Simulation summary

compound & space group & case & functional & remark & result \\
\hline
TaSi2C3 & P3m1 & on the lattice of TiSi2C3 & WC & - & density of states within about 0.2 eV of the Fermi energy 0.393 states/eV per atom \\
IrSbSe & Pca21, orthorhombic & - & r2SCAN + spin-orbit coupling & The undoped crystal's own electrons and holes change the coefficient by 10 μV/K or more up to 10¹⁸ per cm³ at 900 K, and the second set's often at heavier doping and lower temperature too. Those values hang on the gap, and on giving electrons and holes the same relaxation time. r2SCAN usually makes a gap too narrow. HSE06 gives these bands a gap of 1.55 eV & intrinsic Seebeck coefficient along the a axis at 600 K -182 μV K⁻¹; intrinsic Seebeck coefficient along the a axis at 900 K -199 μV K⁻¹; thermopower S (undoped, b direction, 600 K) -58 μV K⁻¹; thermopower S (undoped, b direction, 900 K) -123 μV K⁻¹; Seebeck coefficient S_c of the undoped material at 600 K -77 μV K⁻¹; Seebeck coefficient S_c of the undoped material at 900 K -142 μV K⁻¹ \\
Sb(SeH)Se & Pnma, orthorhombic & - & r2SCAN+rVV10 & - & absolute value of the nuclear quadrupole coupling constant of hydrogen 0.114 MHz; H NQR frequency ν_NQR (highest line) 0.086 MHz \\
BAsO3 & R3 & - & r2SCAN+rVV10 & - & formation enthalpy -1.9 eV atom⁻¹ \\
C34H30N2NiO12 & P-1, triclinic & - & r2SCAN+rVV10 & - & CBM effective mass 6.50 m_e \\
tin zinc mercury sulfide SnZnHg2S4 & P-42m, tetragonal & - & rev-vdW-DF2 & - & formation enthalpy -0.3 eV atom⁻¹ \\
Bi2ZnCoO6 & R3 & - & r2SCAN+U & - & energy above the ground-state hull 114 meV per atom; density ρ 8.92 g cm⁻³; E_form (SOC) -1.176 eV atom⁻¹ \\
In4SbAs3 & P-43m & - & r2SCAN+rVV10 & - & mean free path above which phonons carry half of the heat at 300 K (Boltzmann transport, r²SCAN) 252.0 nm; fractional four-phonon contribution to the inverse lifetime of heat-carrying phonons at 300 K from Boltzmann transport theory at the r2SCAN level 20.9 % \\